Calculated properties

Compound	Symmetry	Case	Method	Energy relative to the unstrained cell [meV/atom]	Mean in-plane stress, positive in tension [GPa]
In<sub>5</sub>PAs<sub>4</sub>	I-4m2	-1.2% (001) biaxial strain	SOGGA11	1.521	-0.716